Calculated properties

* BiFeO3 (P63cm, No. 185): r²SCAN+rVV10, by a search for non-collinear orders net magnetic moment (non-collinear calculation) 0.00 μB per formula unit